Crystal, Symmetry, Method, Result
AgZnIn₃, "P2₁/m, #11", r²SCAN, energy above hull (E_hull) 104 meV/atom; cohesive energy 2.25 eV atom⁻¹; density of states at the Fermi level 0.32 per eV per atom; band-structure Sommerfeld coefficient γ_band 3.70 mJ/(mol K²); D_calc 7.58 g/cm^3
Ti₄Pt₅Al, "P4/mmm, #123", r²SCAN, energy above hull (E_hull) 107 meV/atom; cohesive energy 5.99 eV atom⁻¹; density of states at the Fermi level 0.70 per eV per atom; band-structure Sommerfeld coefficient γ_band 16.6 mJ/(mol K²); D_calc 12.77 g/cm^3; formation energy per atom including spin-orbit coupling -0.905 eV atom⁻¹
LaIr₃Cu₂, "P6/mmm, #191", r²SCAN, energy above hull (E_hull) 17 meV/atom; cohesive energy 5.89 eV atom⁻¹; density of states at the Fermi level 0.53 per eV per atom; band-structure Sommerfeld coefficient γ_band 7.44 mJ/(mol K²); D_calc 13.97 g/cm^3; formation energy per atom including spin-orbit coupling -0.390 eV atom⁻¹
ScRhPdSb, "F4̄3m, #216", r²SCAN, energy above hull (E_hull) 114 meV/atom; cohesive energy 4.85 eV atom⁻¹; density of states at the Fermi level 0.51 per eV per atom; band-structure Sommerfeld coefficient γ_band 4.80 mJ/(mol K²); D_calc 9.14 g/cm^3; formation energy per atom including spin-orbit coupling -0.813 eV atom⁻¹